We ran r²SCAN on CdVO<sub>3</sub>Cl (Pnma) and found that its phonon contribution to the entropy (T = 50 K) is 16.8 J/(mol K), its phonon contribution to the entropy (T = 100 K) is 49.2 J/(mol K), its phonon contribution to the entropy (T = 200 K) is 106.8 J/(mol K), its phonon contribution to the entropy (T = 298 K) is 150.6 J/(mol K), its phonon contribution to the entropy (T = 600 K) is 241.2 J/(mol K) and its phonon contribution to the entropy (T = 1000 K) is 314.4 J/(mol K).
We ran r²SCAN on Sc<sub>2</sub>Zr<sub>5</sub>O<sub>13</sub> (R3) and found that its phonon contribution to the entropy (T = 50 K) is 16 J/(mol K), its phonon contribution to the entropy (T = 100 K) is 72 J/(mol K), its phonon contribution to the entropy (T = 200 K) is 220 J/(mol K), its phonon contribution to the entropy (T = 298 K) is 354 J/(mol K), its phonon contribution to the entropy (T = 600 K) is 652 J/(mol K) and its phonon contribution to the entropy (T = 1000 K) is 896 J/(mol K).
When B2 IrAl (Pm-3m) is calculated with r²SCAN, the phonon contribution to the entropy (T = 50 K) is 3.4 J/(mol K), the phonon contribution to the entropy (T = 100 K) is 14.6 J/(mol K), the phonon contribution to the entropy (T = 200 K) is 36.6 J/(mol K), the phonon contribution to the entropy (T = 298 K) is 53.2 J/(mol K), the phonon contribution to the entropy (T = 600 K) is 86.0 J/(mol K) and the phonon contribution to the entropy (T = 1000 K) is 110.8 J/(mol K).
We ran r2SCAN+U on TlMnF4 (C2/c) and found that its phonon contribution to the entropy (T = 50 K) is 33.0 J/(mol K), its phonon contribution to the entropy (T = 100 K) is 75.0 J/(mol K), its phonon contribution to the entropy (T = 200 K) is 142.2 J/(mol K), its phonon contribution to the entropy (T = 298 K) is 190.8 J/(mol K), its phonon contribution to the entropy (T = 600 K) is 287.4 J/(mol K) and its phonon contribution to the entropy (T = 1000 K) is 361.8 J/(mol K).
We ran r²SCAN on HfTiSnO6 (P42nm) and found that its phonon contribution to the entropy (T = 50 K) is 9.0 J/(mol K), its phonon contribution to the entropy (T = 100 K) is 36.9 J/(mol K), its phonon contribution to the entropy (T = 200 K) is 104.4 J/(mol K), its phonon contribution to the entropy (T = 298 K) is 164.7 J/(mol K), its phonon contribution to the entropy (T = 600 K) is 297.9 J/(mol K) and its phonon contribution to the entropy (T = 1000 K) is 407.7 J/(mol K).
We ran r²SCAN on Sr3Al3TaSi2O14 (P321) and found that its phonon contribution to the entropy (T = 50 K) is 28 J/(mol K), its phonon contribution to the entropy (T = 100 K) is 104 J/(mol K), its phonon contribution to the entropy (T = 200 K) is 267 J/(mol K), its phonon contribution to the entropy (T = 298 K) is 409 J/(mol K), its phonon contribution to the entropy (T = 600 K) is 731 J/(mol K) and its phonon contribution to the entropy (T = 1000 K) is 1003 J/(mol K).
When Ba<sub>2</sub>MnTe<sub>3</sub> (Pnma) is calculated with r2SCAN+rVV10, the phonon contribution to the entropy (T = 50 K) is 54.6 J/(mol K), the phonon contribution to the entropy (T = 100 K) is 129.0 J/(mol K), the phonon contribution to the entropy (T = 200 K) is 223.2 J/(mol K), the phonon contribution to the entropy (T = 298 K) is 280.8 J/(mol K), the phonon contribution to the entropy (T = 600 K) is 384.6 J/(mol K) and the phonon contribution to the entropy (T = 1000 K) is 460.8 J/(mol K).
When TlSrPS<sub>4</sub> (Pnma) is calculated with r2SCAN+rVV10, the phonon contribution to the entropy (T = 50 K) is 47.6 J/(mol K), the phonon contribution to the entropy (T = 100 K) is 104.3 J/(mol K), the phonon contribution to the entropy (T = 200 K) is 188.3 J/(mol K), the phonon contribution to the entropy (T = 298 K) is 247.1 J/(mol K), the phonon contribution to the entropy (T = 600 K) is 361.2 J/(mol K) and the phonon contribution to the entropy (T = 1000 K) is 448.7 J/(mol K).
We ran r²SCAN on Zn2GaCr3Se8 (R-3m) and found that its phonon contribution to the entropy (T = 50 K) is 42 J/(mol K), its phonon contribution to the entropy (T = 100 K) is 148 J/(mol K), its phonon contribution to the entropy (T = 200 K) is 333 J/(mol K), its phonon contribution to the entropy (T = 298 K) is 459 J/(mol K), its phonon contribution to the entropy (T = 600 K) is 696 J/(mol K) and its phonon contribution to the entropy (T = 1000 K) is 872 J/(mol K).
We ran r²SCAN on Ba<sub>4</sub>Ru<sub>3</sub>O<sub>10</sub> (Cmce) and found that its phonon contribution to the entropy (T = 50 K) is 42 J/(mol K), its phonon contribution to the entropy (T = 100 K) is 131 J/(mol K), its phonon contribution to the entropy (T = 200 K) is 294 J/(mol K), its phonon contribution to the entropy (T = 298 K) is 422 J/(mol K), its phonon contribution to the entropy (T = 600 K) is 688 J/(mol K) and its phonon contribution to the entropy (T = 1000 K) is 898 J/(mol K).
When CaRh<sub>6</sub>As<sub>4</sub> (P-6m2) is calculated with r²SCAN, the phonon contribution to the entropy (T = 50 K) is 30 J/(mol K), the phonon contribution to the entropy (T = 100 K) is 114 J/(mol K), the phonon contribution to the entropy (T = 200 K) is 261 J/(mol K), the phonon contribution to the entropy (T = 298 K) is 361 J/(mol K), the phonon contribution to the entropy (T = 600 K) is 547 J/(mol K) and the phonon contribution to the entropy (T = 1000 K) is 685 J/(mol K).
We ran r2SCAN+rVV10 on TlPb<sub>2</sub>Cl<sub>5</sub> (P2<sub>1</sub>/c) and found that its phonon contribution to the entropy (T = 50 K) is 80.8 J/(mol K), its phonon contribution to the entropy (T = 100 K) is 174.4 J/(mol K), its phonon contribution to the entropy (T = 200 K) is 296.8 J/(mol K), its phonon contribution to the entropy (T = 298 K) is 372.8 J/(mol K), its phonon contribution to the entropy (T = 600 K) is 510.4 J/(mol K) and its phonon contribution to the entropy (T = 1000 K) is 612.0 J/(mol K).